Simulation summary

- Y2Sc3Pd4Si6 (Immm): r²SCAN states at the Fermi level per eV per atom of its element (Y 4d) 0.35, states at the Fermi level per eV per atom of its element (Sc 3d) 0.58, states at the Fermi level per eV per atom of its element (Pd 4d) 0.12, states at the Fermi level per eV per atom of its element (Si 3p) 0.16
- V2MoGe6 (C222): r²SCAN states at the Fermi level per eV per atom of its element (V 3d) 0.82, states at the Fermi level per eV per atom of its element (Mo 4d) 0.44, states at the Fermi level per eV per atom of its element (Ge 4s) 0.009, states at the Fermi level per eV per atom of its element (Ge 4p) 0.057
- Sc2ZrCu3 (Cmmm): r²SCAN states at the Fermi level per eV per atom of its element (Sc 3d) 0.81, states at the Fermi level per eV per atom of its element (Zr 4d) 1.41, states at the Fermi level per eV per atom of its element (Cu 3d) 0.14
- La6Si7Br3 (Pmmn): r²SCAN states at the Fermi level per eV per atom of its element (La 5d) 0.36, states at the Fermi level per eV per atom of its element (La 4f) 0.066, states at the Fermi level per eV per atom of its element (Si 3p) 0.14, states at the Fermi level per eV per atom of its element (Br 4p) 0.016
- BaRhN (P42/mmc): r²SCAN states at the Fermi level per eV per atom of its element (Ba 5d) 0.17, states at the Fermi level per eV per atom of its element (Rh 4d) 0.54, states at the Fermi level per eV per atom of its element (N 2p) 0.29
- Y2RuAuGa4 (Amm2): r²SCAN states at the Fermi level per eV per atom of its element (Y 4d) 0.73, states at the Fermi level per eV per atom of its element (Ru 4d) 1.04, states at the Fermi level per eV per atom of its element (Au 5d) 0.096, states at the Fermi level per eV per atom of its element (Ga 4s) 0.039, states at the Fermi level per eV per atom of its element (Ga 4p) 0.34
- V4Mo2C3As3 (C2/c): r²SCAN states at the Fermi level per eV per atom of its element (V 3d) 1.04, states at the Fermi level per eV per atom of its element (Mo 4d) 0.70, states at the Fermi level per eV per atom of its element (C 2p) 0.069, states at the Fermi level per eV per atom of its element (As 4s) 0.016, states at the Fermi level per eV per atom of its element (As 4p) 0.17
- AuSn2 (R-3m): r²SCAN states at the Fermi level per eV per atom of its element (Au 5d) 0.11, states at the Fermi level per eV per atom of its element (Sn 5s) 0.11, states at the Fermi level per eV per atom of its element (Sn 5p) 0.41